formula	symmetry	theory	hole effective mass m_h* harmonically averaged over directions [m_0]	excess enthalpy over a mechanical mixture of I-4 MgGa₂Te₄ and I-4 MgGa₂Se₄ [meV per atom]
MgGa2Te2Se2	C2	MS1	0.353	12.91